| Compound | Symmetry | Method | Remark | Result |
|---|---|---|---|---|
| Zr3NbTa6Si8 | P1 | DFT (r2SCAN) | - | conventional cell volume 293.3 Å³; number of atoms in the cell 18; volume per atom 16.29 Å³ |
| tetragonal Au₁₄CuMg | No. 123 | DFT (r2SCAN) | - | conventional cell volume (16 atoms) 273.9 Å³ |
| cubic AuSrBaAs | No. 216 | DFT (PBEsol) | - | conventional cell volume 455.2 Å³; number of atoms in the cell 16 |
| orthorhombic SnNaCsSe₂ | No. 62 | r2SCAN+rVV10 | - | conventional cell volume (Z = 4) 670.2 Å³ |
| monoclinic C₁₃H₂₂O | No. 4 | r2SCAN+rVV10 | - | conventional cell volume (Z = 2) 553.7 Å³ |
| tetragonal AlMn₅ | No. 123 | DFT (r2SCAN) | doubtful | conventional cell volume 78.74 Å³; number of atoms in the cell 6 |
| cubic Al₂Pd | No. 225 | PET-MAD-S 1.6 (machine-learned potential) | - | conventional cell volume (Z = 4) 207.1 Å³ |
| NaK2Cl3 | I4/mmm | PET-OMat-S (machine-learned potential) | - | conventional cell volume 356.2 Å³; number of formula units Z 2 |
| tetragonal Co₂HfGe₂ | No. 139 | DFT (r2SCAN) | - | conventional cell volume (Z = 2) 141.6 Å³; volume per atom 14.16 Å³ |
| tetragonal NaLa₅S₈ | No. 82 | PET-OMat-S+D3(BJ) (machine-learned potential) | - | conventional cell volume 642.9 Å³; number of formula units Z 2; volume per atom 22.96 Å³ |
| trigonal HfMo₃S₇Te | No. 156 | HSE06+D3(BJ) | - | conventional cell volume 219.7 Å³; number of formula units Z 1 |
| monoclinic NiRuGe₂ | No. 11 | DFT (PBEsol) | - | conventional cell volume 111.2 Å³; number of formula units Z 2 |